Computed values

* ZnGeTeO6 in P-31c: r2SCAN meta-GGA elastic constant (C11) 335 GPa, elastic constant (C12) 156 GPa, elastic constant (C13) 74.9 GPa, elastic constant (C33) 191 GPa, elastic constant (C44) 44.7 GPa, elastic constant (C15) -12.4 GPa